[B3LYP] chalcopyrite CuAlSe2: net magnetic moment = 0.00 μB per formula unit
[DFT (r2SCAN)] Zn17FeW18N36 (C2/m, No. 12): net magnetic moment = 0.00 μB per formula unit
[HSE06+D3] SrUO2(SeO3)2 (P-1, No. 2): net magnetic moment = 0.00 μB per formula unit
[r2SCAN+rVV10] Ba4AgHgSiSb (P4/mmm, No. 123): net magnetic moment = 0.00 μB per formula unit
[HSE03] Y2MoWO8 (C2) (remark: another spin order may be lower): net magnetic moment = 2.00 μB per formula unit
[DFT (PBEsol)] rock-salt SnSb (Fm-3m, No. 225): net magnetic moment = 0.00 μB per formula unit
[DFT (r2SCAN)] Li5US5 (C2/m, No. 12): net magnetic moment = 0.00 μB per formula unit
[DFT (r2SCAN)] FeRhPt (I4mm) (remark: not the ground state): net magnetic moment = 4.49 μB per formula unit
[DFT (r2SCAN)] MgNb2Ru3 (P-3m1): net magnetic moment = 0.00 μB per formula unit
[r2SCANh] Cu16Mo7O28(SeO4) (I222, No. 23): net magnetic moment = 0.00 μB per formula unit
[DFT (r2SCAN)] LiNi2Al4 (I41/amd): net magnetic moment = 0.00 μB per formula unit
[r2SCAN+rVV10] InSnSiSb (Pm, No. 6): net magnetic moment = 0.00 μB per formula unit
[r2SCAN+rVV10] GdTiSi (P4/nmm): net magnetic moment = 0.00 μB per formula unit
[DFT (r2SCAN)] LaMgTiN3 (Cmcm): net magnetic moment = 0.00 μB per formula unit
[DFT (PBE)] Ba4Bi2O (I4mm, No. 107): net magnetic moment = 0.00 μB per formula unit
[vdW-DF-cx] V4W4SnSi3 (P-43m) (remark: another spin order may be lower): net magnetic moment = 3.44 μB per formula unit
[DFT (r2SCAN)] Ta8Rh (R-3, No. 148): net magnetic moment = 0.00 μB per formula unit
[DFT (r2SCAN)] KCN (Amm2, No. 38): net magnetic moment = 0.00 μB per formula unit
[DFT (r2SCAN)] CdRuF6 (R-3, No. 148): net magnetic moment = 2.0 μB per formula unit
[DFT (PBEsol)] Ti2In2N (R-3m, No. 166): net magnetic moment = 0.00 μB per formula unit
[DFT (r2SCAN)] MgPtSn2 (Cmcm, No. 63): net magnetic moment = 0.00 μB per formula unit
[r2SCAN+U] Mn4Fe6O13 (I-43m, No. 217): net magnetic moment = 0.00 μB per formula unit
[rev-vdW-DF2] SbPo2Te2 (R-3m, No. 166): net magnetic moment = 0.00 μB per formula unit
[DFT (r2SCAN)] Rb2K5MgSn (P-6m2, No. 187): net magnetic moment = 0.00 μB per formula unit